GdPt3 in Pm-3m, (211) surface by r²SCAN -> surface energy per unit area 1.79 J m⁻²
Mo$_2$Ba$_3$O$_9$ in R$\bar{3}$c, No. 167, n-type conduction by r2SCAN+SOC (remark: The electrons are so heavy that they may hop rather than move in bands, which the calculation assumes) -> thermopower S with 1e+18 carriers/cm³ at 300 K -726 μV K⁻¹, thermopower S with 1e+19 carriers/cm³ at 300 K -528 μV K⁻¹, thermopower S with 1e+20 carriers/cm³ at 300 K -328 μV K⁻¹, thermopower S with 1e+21 carriers/cm³ at 300 K -122 μV K⁻¹
ZrPa$_3$Li$_3$Se$_8$ in R$\bar{3}$m, No. 166 by r²SCAN -> average QTAIM charge of Li 0.91 e, average QTAIM charge of Pa 1.90 e, average QTAIM charge of Zr 1.85 e, average QTAIM charge of Se -1.28 e
CdCaCs$_2$Br$_6$ in P$\bar{3}$m1, No. 164 by HSE -> calculated minimum vertical gap between the valence and conduction bands 4.48 eV, calculated band gap in the presence of spin-orbit coupling 4.29 eV, calculated lowest direct bandgap including spin-orbit interaction 4.36 eV